{"compound": "Zintl phase sodium thallide", "method": "Meep, on r2SCAN", "polarization contrast ratio of the wire grid at a wavelength of 365 nm [dB]": 21.5, "transmittance of the wire-grid polarizer at 365 nm [%]": 72}